Simulation summary

| Formula | Symmetry | Theory | Result |
|---|---|---|---|
| ScRhPtGa | I-4m2 | r2SCAN | convex hull distance ΔE_hull 31 meV atom⁻¹; cohesive energy of the solid 5.54 eV per atom; density of states at the Fermi energy 0.24 per eV per atom; unrenormalized Sommerfeld coefficient γ0 2.24 mJ/(mol K²); D_calc 11.16 g/cm3; spin-orbit-corrected formation energy per atom -1.031 eV per atom |
| YFe2Al9 | I4_1/amd, #141 | r2SCAN | convex hull distance ΔE_hull 67 meV atom⁻¹; cohesive energy of the solid 4.07 eV per atom; density of states at the Fermi energy 0.44 per eV per atom; unrenormalized Sommerfeld coefficient γ0 12.4 mJ/(mol K²); D_calc 3.92 g/cm3 |
| Ta2VMo6 | C2/m, #12 | r2SCAN | convex hull distance ΔE_hull 53 meV atom⁻¹; cohesive energy of the solid 6.15 eV per atom; density of states at the Fermi energy 0.47 per eV per atom; unrenormalized Sommerfeld coefficient γ0 9.90 mJ/(mol K²); D_calc 11.53 g/cm3; spin-orbit-corrected formation energy per atom -0.114 eV per atom |
| ordered Ta1.5Nb1.5Ir | R32, #155 | r2SCAN | convex hull distance ΔE_hull 1 meV atom⁻¹; cohesive energy of the solid 7.69 eV per atom; density of states at the Fermi energy 0.40 per eV per atom; unrenormalized Sommerfeld coefficient γ0 3.76 mJ/(mol K²); D_calc 14.7 g/cm3; spin-orbit-corrected formation energy per atom -0.535 eV per atom |
| Mg2Rh3In2 | R-3m | r2SCAN | convex hull distance ΔE_hull 107 meV atom⁻¹; cohesive energy of the solid 3.96 eV per atom; density of states at the Fermi energy 0.39 per eV per atom; unrenormalized Sommerfeld coefficient γ0 6.44 mJ/(mol K²); D_calc 7.91 g/cm3 |
| Sr9In3O2 | P-3m1, #164 | r2SCAN | convex hull distance ΔE_hull 29 meV atom⁻¹; cohesive energy of the solid 3.19 eV per atom; density of states at the Fermi energy 0.63 per eV per atom; unrenormalized Sommerfeld coefficient γ0 20.7 mJ/(mol K²); D_calc 4.37 g/cm3 |
| AgVTe4 | C2/m, #12 | r2SCAN+rVV10 | convex hull distance ΔE_hull 82 meV atom⁻¹; cohesive energy of the solid 3.23 eV per atom; density of states at the Fermi energy 0.21 per eV per atom; unrenormalized Sommerfeld coefficient γ0 3.00 mJ/(mol K²); D_calc 6.71 g/cm3; spin-orbit-corrected formation energy per atom -0.208 eV per atom |
| Ba2Pt6SiSb | C2/m, #12 | r2SCAN | convex hull distance ΔE_hull 39 meV atom⁻¹; cohesive energy of the solid 5.34 eV per atom; density of states at the Fermi energy 0.35 per eV per atom; unrenormalized Sommerfeld coefficient γ0 8.2 mJ/(mol K²); D_calc 11.76 g/cm3; spin-orbit-corrected formation energy per atom -0.758 eV per atom |
| Eu2NH | R-3m, #166 | r2SCAN | convex hull distance ΔE_hull 0.0 meV atom⁻¹; cohesive energy of the solid 3.81 eV per atom; density of states at the Fermi energy 0.81 per eV per atom; unrenormalized Sommerfeld coefficient γ0 7.64 mJ/(mol K²); D_calc 7.67 g/cm3 |
| Y8PTe4Se3 | R-3m, #166 | r2SCAN+rVV10 | convex hull distance ΔE_hull 19 meV atom⁻¹; cohesive energy of the solid 5.35 eV per atom; density of states at the Fermi energy 0.37 per eV per atom; unrenormalized Sommerfeld coefficient γ0 14.1 mJ/(mol K²); D_calc 5.91 g/cm3; spin-orbit-corrected formation energy per atom -1.823 eV per atom |
| Zr4Ti | Ibam | r2SCAN | convex hull distance ΔE_hull 78 meV atom⁻¹; cohesive energy of the solid 5.41 eV per atom; density of states at the Fermi energy 1.04 per eV per atom; unrenormalized Sommerfeld coefficient γ0 12.30 mJ/(mol K²); D_calc 6.19 g/cm3 |
| Sc2MnSi | Amm2 | r2SCAN | convex hull distance ΔE_hull 96 meV atom⁻¹; cohesive energy of the solid 4.47 eV per atom; density of states at the Fermi energy 0.61 per eV per atom; unrenormalized Sommerfeld coefficient γ0 5.72 mJ/(mol K²); D_calc 3.82 g/cm3 |